{"formula": "Cu3Mo2O9", "sg": "Pnma", "xc": "DFT (r2SCAN)", "S_vib(50 K) [J/(mol K)]": 31, "S_vib(100 K) [J/(mol K)]": 97, "S_vib(200 K) [J/(mol K)]": 218, "S_vib(298 K) [J/(mol K)]": 316, "S_vib(600 K) [J/(mol K)]": 522, "S_vib(1000 K) [J/(mol K)]": 692}
{"formula": "HfMn6Ge6", "sg": "P6/mmm", "xc": "DFT (r2SCAN)", "S_vib(50 K) [J/(mol K)]": 23, "S_vib(100 K) [J/(mol K)]": 104, "S_vib(200 K) [J/(mol K)]": 263, "S_vib(298 K) [J/(mol K)]": 377, "S_vib(600 K) [J/(mol K)]": 594, "S_vib(1000 K) [J/(mol K)]": 758}
{"formula": "Hf3Si2", "sg": "P4/mbm", "xc": "DFT (r2SCAN)", "S_vib(50 K) [J/(mol K)]": 13.0, "S_vib(100 K) [J/(mol K)]": 47.0, "S_vib(200 K) [J/(mol K)]": 106.5, "S_vib(298 K) [J/(mol K)]": 149.5, "S_vib(600 K) [J/(mol K)]": 232.5, "S_vib(1000 K) [J/(mol K)]": 295.0}
{"formula": "cuprokalininite (CuCr2S4)", "xc": "DFT (r2SCAN)", "S_vib(50 K) [J/(mol K)]": 9.8, "S_vib(100 K) [J/(mol K)]": 43.4, "S_vib(200 K) [J/(mol K)]": 119.0, "S_vib(298 K) [J/(mol K)]": 177.1, "S_vib(600 K) [J/(mol K)]": 291.9, "S_vib(1000 K) [J/(mol K)]": 379.4}
{"formula": "NiCoFeO4", "sg": "Imma", "xc": "r2SCAN+U", "S_vib(50 K) [J/(mol K)]": 2.8, "S_vib(100 K) [J/(mol K)]": 17.5, "S_vib(200 K) [J/(mol K)]": 63.0, "S_vib(298 K) [J/(mol K)]": 107.8, "S_vib(600 K) [J/(mol K)]": 210.0, "S_vib(1000 K) [J/(mol K)]": 294.7}
{"formula": "K2AgAuTe2", "sg": "P-6m2", "xc": "r2SCAN+rVV10", "S_vib(50 K) [J/(mol K)]": 60.6, "S_vib(100 K) [J/(mol K)]": 135.6, "S_vib(200 K) [J/(mol K)]": 230.4, "S_vib(298 K) [J/(mol K)]": 288.0, "S_vib(600 K) [J/(mol K)]": 391.8, "S_vib(1000 K) [J/(mol K)]": 468.0}
{"formula": "CsHoZnSe3", "sg": "Cmcm", "xc": "r2SCAN+rVV10", "S_vib(50 K) [J/(mol K)]": 43.2, "S_vib(100 K) [J/(mol K)]": 106.8, "S_vib(200 K) [J/(mol K)]": 196.2, "S_vib(298 K) [J/(mol K)]": 253.2, "S_vib(600 K) [J/(mol K)]": 355.8, "S_vib(1000 K) [J/(mol K)]": 432.0}
{"formula": "CaTe2O5", "sg": "P21/c", "xc": "DFT (r2SCAN)", "S_vib(50 K) [J/(mol K)]": 21.6, "S_vib(100 K) [J/(mol K)]": 60.0, "S_vib(200 K) [J/(mol K)]": 131.2, "S_vib(298 K) [J/(mol K)]": 188.8, "S_vib(600 K) [J/(mol K)]": 310.4, "S_vib(1000 K) [J/(mol K)]": 407.2}
{"formula": "L10-ordered MnIr", "xc": "DFT (r2SCAN)", "S_vib(50 K) [J/(mol K)]": 4.4, "S_vib(100 K) [J/(mol K)]": 18.4, "S_vib(200 K) [J/(mol K)]": 44.2, "S_vib(298 K) [J/(mol K)]": 62.2, "S_vib(600 K) [J/(mol K)]": 95.8, "S_vib(1000 K) [J/(mol K)]": 121.0}
{"formula": "V2F7", "sg": "C2/c", "xc": "r2SCAN+U", "S_vib(50 K) [J/(mol K)]": 20.7, "S_vib(100 K) [J/(mol K)]": 63.0, "S_vib(200 K) [J/(mol K)]": 144.9, "S_vib(298 K) [J/(mol K)]": 211.5, "S_vib(600 K) [J/(mol K)]": 350.1, "S_vib(1000 K) [J/(mol K)]": 460.8}
{"formula": "KZnB3O6", "sg": "P-1", "xc": "DFT (r2SCAN)", "S_vib(50 K) [J/(mol K)]": 15, "S_vib(100 K) [J/(mol K)]": 53, "S_vib(200 K) [J/(mol K)]": 121, "S_vib(298 K) [J/(mol K)]": 178, "S_vib(600 K) [J/(mol K)]": 316, "S_vib(1000 K) [J/(mol K)]": 439}
{"formula": "CsGaS2-mC16", "xc": "r2SCAN+rVV10", "S_vib(50 K) [J/(mol K)]": 30.4, "S_vib(100 K) [J/(mol K)]": 65.6, "S_vib(200 K) [J/(mol K)]": 117.2, "S_vib(298 K) [J/(mol K)]": 152.8, "S_vib(600 K) [J/(mol K)]": 219.2, "S_vib(1000 K) [J/(mol K)]": 269.6}
{"formula": "TiSi", "sg": "Cmcm", "measured": "TiSi (Pnma): standard entropy = 48.953 J/(mol K) (298 K)", "xc": "DFT (r2SCAN)", "S_vib(50 K) [J/(mol K)]": 1.0, "S_vib(100 K) [J/(mol K)]": 6.8, "S_vib(200 K) [J/(mol K)]": 24.2, "S_vib(298 K) [J/(mol K)]": 39.6, "S_vib(600 K) [J/(mol K)]": 71.2, "S_vib(1000 K) [J/(mol K)]": 96.0}
{"formula": "CaAg2F8", "sg": "P4/mcc", "xc": "DFT (r2SCAN)", "S_vib(50 K) [J/(mol K)]": 36, "S_vib(100 K) [J/(mol K)]": 99, "S_vib(200 K) [J/(mol K)]": 211, "S_vib(298 K) [J/(mol K)]": 298, "S_vib(600 K) [J/(mol K)]": 472, "S_vib(1000 K) [J/(mol K)]": 608}
{"formula": "KZr2(PO4)3", "sg": "R-3c", "xc": "DFT (r2SCAN)", "S_vib(50 K) [J/(mol K)]": 32, "S_vib(100 K) [J/(mol K)]": 99, "S_vib(200 K) [J/(mol K)]": 230, "S_vib(298 K) [J/(mol K)]": 337, "S_vib(600 K) [J/(mol K)]": 581, "S_vib(1000 K) [J/(mol K)]": 790}
{"formula": "KScS2", "sg": "R-3m", "xc": "DFT (r2SCAN)", "S_vib(50 K) [J/(mol K)]": 7.2, "S_vib(100 K) [J/(mol K)]": 32.4, "S_vib(200 K) [J/(mol K)]": 81.2, "S_vib(298 K) [J/(mol K)]": 116.4, "S_vib(600 K) [J/(mol K)]": 182.8, "S_vib(1000 K) [J/(mol K)]": 233.2}